Computed values

1. (0001)-oriented In<sub>4</sub>Se<sub>3</sub>S surface (space group #160): r2SCAN+rVV10 γ<sub>surf</sub> 0.13 J/m^2